compound	symmetry	theory	result
Cs2CdCl2Br2	I4/mmm, tetragonal	r²SCAN+D3(BJ)	conventional cell volume (14 atoms) 492.3 Å³
tetragonal yttrium oxychloride	P4/nmm, tetragonal	DFT-PBE	cell volume 103.3 Å³; number of atoms in the cell 6
VZr2Se6	P-31m	r²SCAN+D3(BJ)	volume of the unit cell 214.1 Å³; number of formula units Z 1
TiWC2	P6_3/mmc, hexagonal	DFT (r2SCAN)	unit-cell volume 244.6 Å³; number of formula units Z 6
ZnGa2SiO6	P-6m2, hexagonal	r²SCAN+D3(BJ)	unit cell volume (10 atoms) 103.3 Å³; volume per atom 10.33 Å³
Ba2ZrOSe3	Immm, orthorhombic	r²SCAN+rVV10	cell volume V 372.4 Å³; number of formula units Z 2
AgHgAuS2	C2/c, monoclinic	DFT (r2SCAN)	conventional cell volume 479.6 Å³; number of atoms in the cell 20
CoSn4	I4_1/acd, tetragonal	DFT (r2SCAN)	unit cell volume 899.6 Å³; number of formula units Z 8; volume per atom 22.49 Å³